Calculated properties

According to r2SCAN+rVV10, monoclinic Ca-Cu compound Ca4Cu [No. 9] has a D(E) averaged from about 0.4 eV below to about 0.4 eV above EF of 0.868 states/eV per atom.

At the PBEsol level, Cu_Zn^× in cubic Cu-Zn compound Cu7Zn [No. 225] (32-atom simulation cell) shows a D(E) averaged from about 0.4 eV below to about 0.4 eV above EF of 0.296 states/eV per atom.